formula, symmetry, functional, result
MoCrNiRu, Pmmm, r2SCAN meta-GGA, energy above the hull (EAH) 109 meV per atom; cohesive energy per atom 4.94 eV atom⁻¹; DOS at the Fermi level 0.61 per eV per atom; γ_bare 5.72 mJ/(mol K²); crystal density 9.89 g/cc
orthorhombic CoFe₂Hf₆N₆, "Fmmm, No. 69", PBEsol+DMFT, Sommerfeld coefficient γ 19.56 mJ/(mol K²)
monoclinic Ni₂Fe₂W, "C2/m, No. 12", r2SCAN meta-GGA, energy above the hull (EAH) 168 meV per atom; cohesive energy per atom 5.24 eV atom⁻¹; DOS at the Fermi level 0.56 per eV per atom; γ_bare 6.55 mJ/(mol K²); crystal density 11.45 g/cc; formation energy with SOC 0.090 eV atom⁻¹
Sc2PtGa2, P4/mbm, r2SCAN meta-GGA, energy above the hull (EAH) 40 meV per atom; cohesive energy per atom 4.82 eV atom⁻¹; DOS at the Fermi level 0.55 per eV per atom; γ_bare 6.45 mJ/(mol K²); crystal density 7.93 g/cc; formation energy with SOC -0.932 eV atom⁻¹